When Fe2La5B6 (#166) is calculated with r2SCAN, the volume of the conventional unit cell (hexagonal axes) is 680.2 Å³ and the number of atoms in the cell is 39.
We ran LDA on Ga2TeS (#10) and found that its volume of the conventional unit cell is 198.7 Å³ and its number of formula units Z is 2.